At the HSE level, AgW3O9F in Cc shows a calculated bandgap energy of 2.9 eV.
At the DD-r2SCANH level, monoclinic ferrocene (C10H10Fe) shows a calculated bandgap energy of 7.2 eV.